Calculated properties

Formula	Symmetry	Case	Method	d_max from La to its first coordination shell [Å]	avg. transverse strain εT [%]
In3CuLa4	Pmm2	-0.5% uniaxial strain parallel to [010]	DFT (r2SCAN)	3.984	0.181